DFT results

rhombohedral NaLuSb2O6 in No. 146, with the lattice vectors of NaLuBi2O6
functional: PBEsol
remark: without LO-TO splitting
top optical phonon: 610 cm-1

YVO3 in P63cm
functional: r2SCAN+U
remark: without LO-TO splitting
top optical phonon: 756 cm-1